First-principles data

YAlN2 [P3m1] was studied in DFT (r2SCAN), where its cell volume equals 56.97 Å³ and its number of atoms in the cell equals 4.
monoclinic AgGeTe3 [No. 9] was studied in r²SCAN+rVV10, where its cell volume (40 atoms) equals 1233 Å³.
hexagonal CuPd [No. 187] was studied in SCAN+rVV10, where its cell volume equals 26.30 Å³ and its number of atoms in the cell equals 2.
cubic AlMo4Se4Te4 [No. 216] was studied in DFT (r2SCAN), where its cell volume (Z = 4) equals 1245 Å³.
Within DFT (PBEsol), Si-II is found to have a cell volume (4 atoms) of 60.17 Å³ and a volume per atom of 15.04 Å³.
orthorhombic AlCl8Nb [No. 63] was studied in r²SCAN+rVV10, where its cell volume (Z = 4) equals 1064 Å³.
hexagonal PtSi2Zr6 [No. 189] was studied in hybrid DFT (HSE06), where its cell volume (Z = 1) equals 179.1 Å³ and its volume per atom equals 19.89 Å³.
tetragonal Bi3In4Sb [No. 107] was studied in HISS (remark: doubtful: it relaxed to a cell whose proportions differ from the given one's by over 8%), where its cell volume equals 488.5 Å³, its number of atoms in the cell equals 16 and its volume per atom equals 30.53 Å³.